First-principles data

[DFT (PBE)] tetragonal CsPd2Si2 in I4/mmm, No. 139: total magnetic moment = 0.00 μB per formula unit
[r2SCAN+rVV10] trigonal Ni2PdBr6 in P-31m, No. 162: total magnetic moment = 0.00 μB/formula unit
[DFT (r2SCAN)] monoclinic V8Ga3 in C2/m, No. 12: total spin moment = 0.00 μB per formula unit
[DFT (r2SCAN)] orthorhombic Ge4MoReN8 in Pmma, No. 51: net magnetic moment = 0.00 μB/formula unit
[DFT (r2SCAN)] trigonal Sc2SiBr2 in P-3m1, No. 164: net magnetic moment = 0.00 μB/formula unit
[r2SCAN+rVV10] trigonal PbCdCl6 in P312, No. 149: magnetic moment = 0.00 μB per formula unit
[r2SCAN+rVV10] rhombohedral BaHfSb2 in R-3m, No. 166: magnetic moment = 0.00 μB/formula unit
[HSE03] BiCrO3 in R32 (remark: another spin order may be lower): net moment m per formula unit = 3.0 μ_B
[r2SCAN+rVV10] trigonal NiIr2 in P-3m1, No. 164 (remark: other calculations of this phase find no net moment): net magnetic moment = 0.56 μB per formula unit
[r2SCAN+rVV10] monoclinic RuWO4N in C2/c, No. 15: total spin moment = 0.00 μB per formula unit
[DFT (PBEsol)] tetragonal BaCo2As2 in I4/mmm, No. 139: total magnetic moment = 0.11 μB/formula unit
[DFT (r2SCAN)] rhombohedral SrLa3Al2Ir2O12 in R-3, No. 148: total spin moment per formula unit = 0.99 μB
[DFT (r2SCAN)] Y16Mg3Pd4Al in R3m: net moment per formula unit = 0.00 μB
[hybrid DFT (HSE06)] monoclinic CuHgAlSe3 in Cm, No. 8: magnetic moment = 0.00 μB per formula unit
[DFT (r2SCAN)] tetragonal Cs2Cu3CdSe4 in P-4m2, No. 115: total spin moment = 0.00 μB/formula unit
[r2SCAN+rVV10] orthorhombic CsAlBr4 in Pnma, No. 62: net moment = 0.00 μB/formula unit
[DFT (r2SCAN)] CaMgF4 in C2/c: net moment per formula unit = 0.00 μB
[DFT (r2SCAN)] FeBF5 in P4/n: total magnetic moment per formula unit = 0.00 μB
[DFT (r2SCAN)] orthorhombic CaZn2O3 in Pmn21, No. 31: total spin moment = 0.00 μB/formula unit
[vdW-DF2] Fe3Co2Ni in P-3m1: total magnetic moment = 12.45 μB per formula unit
[PBEsol+SOC] hexagonal PdNi5 in P-62m, No. 189 (remark: another spin order may be lower): net moment m per formula unit = 3.51 μ_B
[r2SCAN+U] monoclinic Cs3Cu5Mg3F24 in Cm, No. 8 (remark: the magnetic order is undecided): total spin moment = 2.00 μB per formula unit
[DFT (PBE)] monoclinic InHfTaO6 in P21, No. 4: total spin moment = 0.00 μB/formula unit
[DFT (PBEsol)] tetragonal MnFeCo in I4mm, No. 107: net moment per formula unit = 5.9 μB
[PBE0] cubic Cs2NaYH6 in Fm-3m, No. 225: magnetic moment per formula unit = 0.00 μB
[DFT (r2SCAN)] triclinic NaCuF3: magnetic moment = 0.00 μB per formula unit
[r2SCAN+rVV10] monoclinic Mo2SiSe2S4 in P21/m, No. 11: total magnetic moment = 0.00 μB/formula unit
[DFT (PBE)] rhombohedral TlLuSe2 in R-3m, No. 166: total spin moment per formula unit = 0.00 μB
[DFT (r2SCAN)] monoclinic Mn4Ni7Cu2Ge3 in Cm, No. 8: net moment m per formula unit = 18.05 μ_B
[r2SCAN+rVV10] trigonal Mn2Ga2Se5 in P-3m1, No. 164: net moment = 0.00 μB/formula unit
[DFT (r2SCAN)] rhombohedral RaCa6O(PO4)4 in R-3m, No. 166: total magnetic moment = 0.00 μB per formula unit
[DFT (r2SCAN)] CdAl2O4 in R-3: net moment m per formula unit = 0.00 μ_B